Calculated properties

According to r2SCAN+rVV10, C10H10N4S (P-1) has an electron band mass of 2.80 mₑ.

According to r2SCAN+rVV10, the (011) surface plane of tin hexaselenohypodiphosphate (P21/c) (Se termination above Sn) has a surface energy σ of 0.23 J/m^2.

According to HSE06+SOC, the Al0.3125Ga0.6875Sb/AlSb interface on GaSb(001) has a conduction band step from the first layer to the second layer of 0.163 eV, a valence band step from the second layer to the first layer of 0.309 eV, a calculated E_g(first layer) of 0.984 eV and a calculated E_g(second layer) of 1.456 eV.

According to r2SCAN shifted to the HSE06 gap, copper germanium selenide (Cmc21) has a calculated absorption threshold measured from the band-gap energy of 0.03 eV, an energy at which direct absorption first reaches 10 per micrometre of 1.51 eV, a direct-transition absorption coefficient α(589 nm) of 19 per μm and a theoretical maximum power conversion efficiency of a 0.5 μm thick solar cell from direct absorption of 24.6 %.